Q: What does DFT-HSE06 give for SrMgF4 [P21]?
A: The volume of the unit cell (Z = 12) is 967.7 Å³ and the volume per atom is 13.44 Å³.

Task: estimate the r2SCAN+D3(BJ)-ATM result for caesium niobate [No. 160].
Answer: unit cell volume (hexagonal axes, 15 atoms) 227.8 Å³ and volume per atom 15.19 Å³